Calculations on SrSbO2Cl [P21/m] with DFT-r2SCAN yield a cell volume V (10 atoms) of 213.8 Å³ and a volume per atom of 21.38 Å³.

With GFN1-xTB (tight binding), we obtain for In2Al2NAs3 [P3m1] a cell volume V (8 atoms) of 169.8 Å³ and a volume per atom of 21.23 Å³.

With DFT-HSE06, we obtain for PtAl4Ge [No. 123] a cell volume V (Z = 1) of 106.9 Å³.

With MACE-MPA-0 (machine-learned potential), we obtain for MnFePtNi5 [No. 38] a cell volume V of 191.8 Å³ and a number of atoms in the cell of 16.

Calculations on Bi2PbSnO6 [No. 148] with DFT-PBEsol yield a cell volume V (hexagonal axes, Z = 3) of 487.4 Å³.

Calculations on TaB (tantalum monoboride) [No. 225] with MS1 yield a cell volume V of 95.38 Å³, a number of formula units Z of 4 and a volume per atom of 11.92 Å³.

Calculations on Ba3HfSn2O9 [No. 123] with PET-OMat-S (machine-learned potential) yield a cell volume V of 221.1 Å³ and a number of atoms in the cell of 15.

Calculations on NiAs-type SnCu with DFT-PBEsol yield a cell volume V of 74.16 Å³, a number of atoms in the cell of 4 and a volume per atom of 18.54 Å³.

Calculations on RhBi [No. 191] with rev-vdW-DF2 yield a cell volume V (Z = 3) of 130.7 Å³.

Calculations on Cr3Be3C [No. 227] with DFT-r2SCAN yield a cell volume V (Z = 16) of 1067 Å³.

With rev-vdW-DF2, we obtain for SnGe4Se4Te [No. 160] a cell volume V (hexagonal axes) of 744.9 Å³, a number of atoms in the cell of 30 and a volume per atom of 24.83 Å³.

With PET-OMat-S (machine-learned potential), we obtain for WMoRh2 [P4/mmm] a cell volume V (4 atoms) of 59.41 Å³.

Calculations on MgRh4As2 [No. 136] with DFT-r2SCAN yield a cell volume V (Z = 2) of 220.4 Å³ and a volume per atom of 15.74 Å³.

Calculations on Ag2PS3 (silver hexathiohypodiphosphate) [No. 19] with DFT-r2SCAN yield a cell volume V (48 atoms) of 989.3 Å³.

Calculations on Ta (tantalum metal) [No. 66] with OFR2 yield a cell volume V (12 atoms) of 218.2 Å³.

With rev-vdW-DF2, we obtain for HfRuIrAl [F-43m] a cell volume V (Z = 4) of 244.5 Å³ and a volume per atom of 15.28 Å³.

With DFT-PBE, we obtain for Rb2MgZnP2 [No. 59] a cell volume V of 345.0 Å³, a number of atoms in the cell of 12 and a volume per atom of 28.75 Å³.

Calculations on Ti4Nb2SnB10S2 [No. 187] with DFT-r2SCAN yield a cell volume V of 218.7 Å³ and a number of atoms in the cell of 19.

With r2SCAN+D3, we obtain for Lu2AgH2 [No. 139] a cell volume V of 147.5 Å³, a number of atoms in the cell of 10 and a volume per atom of 14.75 Å³.

Calculations on D023 hafnium trialuminide [No. 139] with DFT-r2SCAN yield a cell volume V (Z = 4) of 269.6 Å³.

With DFT (LDA), we obtain for CuSbF2Cl2 [No. 99] a cell volume V (Z = 1) of 100.0 Å³ and a volume per atom of 16.67 Å³.

Calculations on K2TaBiO6 [No. 225] with DFT-r2SCAN yield a cell volume V of 542.7 Å³ and a number of formula units Z of 4.

Calculations on Fe4Co [No. 87] with DFT-r2SCAN yield a cell volume V (10 atoms) of 115.4 Å³ and a volume per atom of 11.54 Å³.

Calculations on pyrophanite (MnTiO3) [R-3] with PET-OMat-S (machine-learned potential) yield a cell volume V (hexagonal axes, 30 atoms) of 338.4 Å³.

Calculations on In4SiC4 [No. 186] with SevenNet-l3i5 (machine-learned potential) yield a cell volume V of 281.2 Å³ and a number of atoms in the cell of 18.

With PET-OMat-S (machine-learned potential), we obtain for LiGa2Sn [No. 225] a cell volume V (Z = 4) of 336.9 Å³.

With DFT-PBEsol, we obtain for In3Al2GaP6 [Cm] a cell volume V of 545.4 Å³, a number of atoms in the cell of 24 and a volume per atom of 22.72 Å³.

Calculations on RbCuInBr6 [No. 1] with r2SCAN+U+rVV10 yield a cell volume V (9 atoms) of 289.7 Å³.

With DFT (LDA), we obtain for zincblende cadmium sulphide [No. 216] a cell volume V of 193.7 Å³ and a number of atoms in the cell of 8.

Calculations on TiAu3 [No. 221] with DFT-HSE06 yield a cell volume V (Z = 1) of 70.55 Å³.

Calculations on PdPtI4 [C2221] with HSE06+D3 yield a cell volume V (Z = 4) of 733.0 Å³.

With MACE-MPA-0 (machine-learned potential), we obtain for AgMnI4 [No. 5] (remark: not the ground state) a cell volume V (Z = 2) of 500.3 Å³ and a volume per atom of 41.69 Å³.